Simulation summary

Crystal; Symmetry; Case; Theory; Remark; Result
glauberite sodium calcium sulfate; -; electrons in the conduction band; r2SCAN+SOC; -; "(S²σ/τ)_max at room temperature 3.1 ×10¹⁰ W/(m K² s); (S²σ/τ)_max at T = 600 K 8.5 ×10¹⁰ W/(m K² s); (S²σ/τ)_max at T = 900 K 15 ×10¹⁰ W/(m K² s)"
langasite-type barium tantalum gallium silicate; -; electrons in the conduction band; HSE06+SOC; -; "(S²σ/τ)_max at room temperature 3.6 ×10¹⁰ W/(m K² s); (S²σ/τ)_max at T = 600 K 11 ×10¹⁰ W/(m K² s); (S²σ/τ)_max at T = 900 K 18 ×10¹⁰ W/(m K² s)"
LuYO2(O2); Cm; electrons in the conduction band; HSE06+SOC; -; (S²σ/τ)_max at room temperature 32 ×10¹⁰ W/(m K² s)
BiScSe3; R3m; holes; HSE06+SOC; -; "maximum S²σ/τ at room temperature for abs(S) ≥ 100 μV/K 2.8 ×10¹⁰ W/(m K² s); maximum S²σ/τ at 600 K for abs(S) ≥ 100 μV/K 11 ×10¹⁰ W/(m K² s)"
cubic zirconium(IV) pyrophosphate; Pa-3; electrons in the conduction band; HSE06+SOC; -; "(S²σ/τ)_max at room temperature 11 ×10¹⁰ W/(m K² s); (S²σ/τ)_max at T = 600 K 21 ×10¹⁰ W/(m K² s); (S²σ/τ)_max at T = 900 K 23 ×10¹⁰ W/(m K² s)"
SrP3; C2/m; positive charge carriers (holes); r2SCAN+SOC; The undoped crystal's own electrons and holes change the coefficient by 10 μV/K or more up to 10¹⁹ per cm³ at 300 K, up to 10²⁰ at 600 K and up to 10²⁰ at 900 K, and the second set's often at heavier doping and lower temperature too. Those values hang on the gap, and on giving electrons and holes the same relaxation time. r2SCAN can close a real gap. HSE06 gives these bands a gap of 0.31 eV; maximum S²σ/τ at room temperature for abs(S) ≥ 100 μV/K 7.1 ×10¹⁰ W/(m K² s)
Mg3WN4; Pmn2_1; electrons in the conduction band; r2SCAN+SOC; -; "(S²σ/τ)_max at room temperature 16 ×10¹⁰ W/(m K² s); (S²σ/τ)_max at T = 600 K 20 ×10¹⁰ W/(m K² s); (S²σ/τ)_max at T = 900 K 19 ×10¹⁰ W/(m K² s)"
ZnGa2TeSe3; P1; electrons in the conduction band; HSE06+SOC; -; "(S²σ/τ)_max at room temperature 4.1 ×10¹⁰ W/(m K² s); (S²σ/τ)_max at T = 600 K 16 ×10¹⁰ W/(m K² s); (S²σ/τ)_max at T = 900 K 35 ×10¹⁰ W/(m K² s)"